Simulation summary

compound & space group & theory & result \\
\hline
BaSr2Al2MoO9 & P-3m1 & r²SCAN & unit cell volume 174.9 Å³; number of formula units Z 1 \\
tetragonal ZnSnBi2 & I-42d, #122 & r²SCAN & unit cell volume 555.2 Å³; number of atoms in the cell 16; volume per atom 34.70 Å³ \\